{"compound": "Ni6CrV2", "space_group": "C2/m", "method": "DFT-r2SCAN", "unit cell volume [Å³]": 201.8, "number of atoms in the cell": 18}
{"compound": "Al5N4As", "space_group": "Imm2", "method": "DFT-PBEsol", "unit cell volume (Z = 2) [Å³]": 242.9}
{"compound": "BiPd2Te3", "space_group": "P-3m1", "method": "PET-OMat-S (machine-learned potential)", "unit cell volume [Å³]": 314.7, "number of atoms in the cell": 12}
{"compound": "AlInPSb", "space_group": "P3m1", "method": "PET-OMat-S (machine-learned potential)", "unit cell volume [Å³]": 111.8, "number of formula units Z": 1}
{"compound": "PuF3", "space_group": "P63/mmc", "method": "DFT-PBEsol", "unit cell volume (Z = 2) [Å³]": 102.0}
{"compound": "ZnNaAs", "space_group": "P4/nmm", "method": "DFT-r2SCAN", "unit cell volume (Z = 2) [Å³]": 120.5, "volume per atom [Å³]": 20.09}
{"compound": "GeTiO4", "space_group": "P312", "method": "MACE-MPA-0+D3(BJ) (machine-learned potential)", "unit cell volume (Z = 2) [Å³]": 245.6}
{"compound": "In2LaKI5Cl", "space_group": "P1", "method": "DFT-PBEsol", "unit cell volume [Å³]": 441.1, "number of atoms in the cell": 10}
{"compound": "Rb2CsAs", "space_group": "P63mc", "method": "r²SCAN+rVV10", "unit cell volume [Å³]": 346.7, "number of formula units Z": 2}
{"compound": "AlNi2SiGe2", "space_group": "P1", "method": "DFT-PBEsol", "unit cell volume (12 atoms) [Å³]": 165.0, "volume per atom [Å³]": 13.75}
{"compound": "Al2B2As3P", "space_group": "Pm", "method": "DFT-r2SCAN", "unit cell volume [Å³]": 138.8, "number of atoms in the cell": 8, "volume per atom [Å³]": 17.36}
{"compound": "Ti4CN3", "space_group": "C2/m", "method": "DFT-r2SCAN", "unit cell volume (16 atoms) [Å³]": 154.1}